DFT results

Q: What does r2SCAN give for YAu3 (Cmcm, No. 63)?
A: The unit-cell volume is 331.2 Å³ and the number of formula units Z is 4.

Q: What does r2SCAN give for Zn4Zr3TiN8 (P3m1, No. 156)?
A: The unit-cell volume is 190.4 Å³, the number of formula units Z is 1 and the volume per atom is 11.90 Å³.

Q: What does r²SCAN+rVV10 give for NbMoSe (P4/nmm, No. 129)?
A: The unit-cell volume (Z = 2) is 110.1 Å³.

Task: estimate the HSE06 result for Nb6W (C2/m, No. 12).
Answer: unit-cell volume (14 atoms) 244.7 Å³

Q: What does r2SCAN give for Mn3SiN (Cmcm, No. 63)?
A: The unit-cell volume is 227.2 Å³, the number of atoms in the cell is 20 and the volume per atom is 11.36 Å³.

Q: What does LDA give for BaCaBi (P4/nmm, No. 129)?
A: The unit-cell volume is 216.8 Å³ and the number of atoms in the cell is 6.

Q: What does r2SCAN give for LaAu2As2 (Cmcm, No. 63)?
A: The unit-cell volume is 430.4 Å³ and the number of formula units Z is 4.

Task: estimate the WC result for Cs2RbYCl6 (Fm-3m, No. 225).
Answer: unit-cell volume (40 atoms) 1407 Å³

Task: estimate the r2SCAN result for Cu23In6 (Fm-3m, No. 225).
Answer: unit-cell volume (Z = 4) 1595 Å³

Q: What does r²SCAN+rVV10 give for NaCd2InS4 (R-3m, No. 166)?
A: The unit-cell volume (hexagonal axes, 24 atoms) is 546.0 Å³.

Task: estimate the r²SCAN+D3(BJ) result for La3H3I2ClBr3 (Cm, No. 8).
Answer: unit-cell volume (Z = 2) 651.7 Å³ and volume per atom 27.15 Å³

Task: estimate the MACE-MPA-0 (machine-learned potential) result for Ge3Si3N8 (Pm, No. 6).
Answer: unit-cell volume (14 atoms) 162.3 Å³